Formula, Space group, Functional, Result
tetragonal GdCoAl4Si2, P4/mmm, r²SCAN, E_hull 14 meV atom⁻¹; cohesive energy of the solid 4.48 eV/atom; total DOS at the Fermi energy 0.21 per eV per atom; bare electronic specific heat coefficient γ 3.92 mJ/(mol K²); density ρ 4.72 g/cm^3
monoclinic Ni5Ge, C2/m, r²SCAN, E_hull 42 meV atom⁻¹; cohesive energy of the solid 4.65 eV/atom; total DOS at the Fermi energy 0.90 per eV per atom; bare electronic specific heat coefficient γ 12.78 mJ/(mol K²); density ρ 9.33 g/cm^3
orthorhombic Y2Zn2GeSi, Pmmn, r²SCAN, E_hull 19 meV atom⁻¹; cohesive energy of the solid 4.02 eV/atom; total DOS at the Fermi energy 0.44 per eV per atom; bare electronic specific heat coefficient γ 6.24 mJ/(mol K²); density ρ 5.70 g/cm^3
tetragonal CoRh5Ir2, I4/mmm, r²SCAN, E_hull 38 meV atom⁻¹; cohesive energy of the solid 5.76 eV/atom; total DOS at the Fermi energy 1.01 per eV per atom; bare electronic specific heat coefficient γ 19.04 mJ/(mol K²); density ρ 14.63 g/cm^3; ΔEf with SOC 0.006 eV/atom